First-principles data

Task: estimate the GGA-PBEsol result for tetragonal Ni₂MoMgC (space group P4/mmm) (constrained to the MgFeNi₂C lattice).
Answer: minimum optical phonon frequency ω_min at the Γ point (imaginary modes negative) -241.2 cm⁻¹

Task: estimate the r²SCAN result for Ni3CrSe2S2 (space group Cmm2).
Answer: volume dependence of the magnetic moment, ∂ln m/∂ln V 8.84 and hydrostatic bulk modulus 49.3 GPa

Task: estimate the r²SCAN+rVV10 result for orthorhombic TiBaSe₃ (space group C222₁).
Answer: Ba-site Vzz 4.25 ×10²¹ V/m², EFG asymmetry (Ba) 0.13, magnitude of e²qQ/h at the Ba site 24.3 MHz, maximum barium nuclear quadrupole resonance (NQR) frequency 12.2 MHz, Ti-site Vzz -2.71 ×10²¹ V/m² and EFG asymmetry (Ti) 0.38

Task: estimate the HSE result for tetragonal RuCs₂Cl₅Br (space group I4mm) ([100] axis strained uniaxially by -0.75%).
Answer: maximum site-projected spin moment 1.655 Bohr magnetons

Task: estimate the HSE06 with spin–orbit coupling result for p-type conduction in rhombohedral In₂Zn₂S₅ (space group R3m).
Answer: peak thermoelectric power factor per relaxation time at 300 K 6.9 ×10¹⁰ W/(m K² s), peak thermoelectric power factor per relaxation time at 600 K 14 ×10¹⁰ W/(m K² s) and peak thermoelectric power factor per relaxation time at 900 K 20 ×10¹⁰ W/(m K² s)

Task: estimate the r²SCAN result for tetragonal Ga₂AuSc (space group P4/mmm).
Answer: lightness (L*) 81, CIELAB a* (+ red, − green) 0.00, b* coordinate in CIELAB colour space -3 and C*ab 3

Q: What does r²SCAN give for hexagonal GaSn₂Ti₃Zr₃ (space group P6̄2m)?
A: The crystallographic density Dx is 6.639 g/cm3, the average nearest-neighbor distance is 2.765 angstrom, the length of lattice vector a is 7.376 angstrom, the lattice constant c is 3.846 angstrom and the mean distance d_avg of the 9 nearest atoms from the Ga site is 2.699 angstrom.

Task: estimate the r²SCAN result for PaCuSi (space group P63/mmc).
Answer: lightness (L*) 78, CIELAB a* (+ red, − green) 2, b* coordinate in CIELAB colour space 4 and C*ab 4

Q: What does r²SCANh give for monoclinic ZnCdCs₄Ge₂ (space group C2/m) ((001) biaxial strain, ε = +1.5%)?
A: The theoretical Eg is 0.95 eV.

Task: estimate the r²SCAN+U result for Mn3OF5 (space group C2/m).
Answer: O local moment -0.07 Bohr magnetons

Q: What does r²SCAN+rVV10 give for rhombohedral Pt₂VS₆ (space group R3̄) (alternating spin-up and spin-down (101̄1) planes)?
A: The magnetic moment per atom is 0.00 Bohr magnetons per atom.

Task: estimate the r²SCAN result for KZn2I5 (space group C2).
Answer: average electron effective mass 0.38 m_0

Q: What does r²SCAN with spin–orbit coupling give for orthorhombic CuCo₅Zr₆ (space group Immm)?
A: The Cu orbital moment for magnetization along the a axis is 0.006 Bohr magnetons and the Cu orbital magnetic moment (spin quantization axis along c) is 0.006 Bohr magnetons.

Task: estimate the DD-RSH-CAM result for lead incorporated on the zinc sublattice in rhombohedral GaInZnO₄ (space group R3m) (remark: further charges may be stable).
Answer: free-to-bound emission linewidth at 300 K (hole capture in charge state +1) 0.69 eV

Q: What does r²SCAN give for hexagonal VCo₂Se₃ (space group P6₃/mmc) (remark: the magnetic order is undecided)?
A: The magnetic moment per atom is 0.00 Bohr magnetons per atom.

Q: What does r²SCAN give for tetragonal FeNi₂Si (space group P4/mmm)?
A: The volume-normalised absorption cross-section of a small spherical particle in water over 400–700 nm is 13 μm²/μm³ and the volume-normalised absorption cross-section of a small spherical particle in water over 700–1350 nm is 3.2 μm²/μm³.